Simulation summary

Na3 O6 Sb1 Sr2 in C2/m, monoclinic by DFT (r2SCAN) → energy above hull 15 meV/atom, cohesive energy 4.40 eV/atom, density 4.41 g/cm³, formation energy with spin-orbit coupling -2.198 eV/atom
lanthanum palladium scandium sulfide LaPdScS3 in P21/m, monoclinic by DFT (r2SCAN) → interband ε2 (3 eV) 8.6, interband ε2 (5 eV) 7.9
intermetallic HoNi9In2 in P4/mbm, tetragonal by DFT (r2SCAN) → electrons per atom (filled shells, In 5p) 2.5, band centre from the Fermi level (filled shells, In 5p) -4.02 eV
strontium nickel gallium silicide SrNi2GaSi in P4/nmm, tetragonal by SevenNet-0 (machine-learned potential) → formation energy -0.51 eV per atom
intermetallic TiCr5 in C2/m, monoclinic, biaxially strained by -2.4% in the (010) plane by DFT (PBEsol) → volume 11.5 Å³ per atom
zinc titanium oxide ZnTi3O7 in R3, rhombohedral by r2SCANh → magnetic moment 0.00 μB per atom
4H-SiC in P63mc, hexagonal, defect pair of a chlorine-for-carbon substitution and a phosphorus-for-silicon substitution by hybrid DFT (HSE06) (remark: Cl_C–P_Si(+4) may not be converged) → binding energy (positive if they attract) (Cl_C(+3) + P_Si(+1) → Cl_C–P_Si(+4)) -2.02 eV
thulium nickel silicide TmNi2Si2 in I4/mmm, tetragonal by DFT (r2SCAN) → absorption of a small sphere in water (400 to 700 nm) 22 μm²/μm³, absorption of a small sphere in water (700 to 1350 nm) 6.6 μm²/μm³
magnesium vanadium oxide MgV6O15 in Cm, monoclinic by r2SCAN+U → field gradient Vzz (Mg) -1.04 ×10²¹ V/m², field gradient's asymmetry (Mg) 0.71, quadrupole coupling size (Mg) 5.02 MHz, highest NQR line (Mg) 1.39 MHz
cesium mercury indium bromide CsHgInBr4 in C2/m, monoclinic by r2SCAN+rVV10 → mean Bader basin volume (Cs) 40.0 Å³, mean Bader basin volume (Hg) 44.3 Å³, mean Bader basin volume (In) 19.1 Å³, mean Bader basin volume (Br) 40.5 Å³
tetragonal Sr2NiMoO6, (101) surface plane by DFT (r2SCAN) → adsorption energy of NH3 on a metal or metalloid ion -0.99 eV
delafossite CuRhO2 in R-3m by r2SCAN shifted to the HSE06 gap → refractive index at long wavelengths 2.73, electronic permittivity 7.46, refractive index at 589 nm 2.97, birefringence at long wavelengths 0.142, birefringence at 589 nm 0.154, onset of direct absorption at 1 per μm 3.01 eV
LaOF (001) on top of GaSb (100) by r2SCAN+rVV10 with HSE06 band edges → valence offset (film less substrate) -3.67 eV, conduction offset (film less substrate) 2.11 eV
rocksalt RbF by PET-OMATPES (a learned potential that was trained on r2SCAN), at its own relaxed structure and not DFT's → formation energy -2.93 eV per atom; vs experiment: formation enthalpy -549.3 kJ/mol, or -2.847 eV/atom (298 K)
Br1 Cl2 Cr1 K1 in P4/mmm, tetragonal by r2SCAN+U+rVV10 → permittivity at 633 nm (ε1) 1.0, permittivity at 633 nm (ε2) 0.21
ordered Ba2.75Sr0.25Zn3Ga in P1, triclinic by BEEF-vdW → density of states within about 0.4 eV of the Fermi level 0.847 states/eV per atom
cesium sodium lanthanum chloride CsNa2LaCl6 in R3, rhombohedral by DFT (PBEsol) (remark: doubtful) → hole mass (harmonic mean over directions) 2.735 m_e
calcium vanadium oxide CaVO3 in R-3c, rhombohedral by DFT (r2SCAN) → volume 10.7 Å³ per atom
platinum telluride PtTe in R-3m, rhombohedral by DFT (r2SCAN) → plasma energy (a) 6.4 eV, plasma energy (c) 4.6 eV
potassium sodium gallium antimonide K6Na3GaSb4 in P63/mmc, hexagonal, potassium antisite on the sodium site, growth conditions most conducive to defect formation by r2SCAN+rVV10 with HSE06 band edges → formation energy with Fermi level at valence band top (charge +1) -0.05 eV, formation energy with Fermi level at valence band top (charge 0) 0.03 eV, formation energy with Fermi level at valence band top (charge -1) 1.62 eV
B2 Cd1 H8 in P42nm, tetragonal, valence-band holes by r2SCAN with spin–orbit coupling → Seebeck coefficient at 900 K (doping 1e+18 per cm³) 836 μV/K, Seebeck coefficient at 900 K (doping 1e+19 per cm³) 638 μV/K, Seebeck coefficient at 900 K (doping 1e+20 per cm³) 440 μV/K, Seebeck coefficient at 900 K (doping 1e+21 per cm³) 245 μV/K
rock-salt ScN in Fm-3m, S on N's site by r2SCAN with HSE06 band edges (remark: further charges may be stable) → transition level above valence band (+1/0) 0.92 eV, transition level below conduction band (+1/0) 0.00 eV
intermetallic V2Ni3Ir4 in C2/m, monoclinic by DFT (r2SCAN) → mean Bader charge (V) 1.33 e, mean Bader charge (Ni) 0.05 e, mean Bader charge (Ir) -0.70 e
Ba2IrO4 in I4/mmm, C substituting for O (next to 1 Ir), 1 in 20 by DFT (r2SCAN) → substitution energy 5.77 eV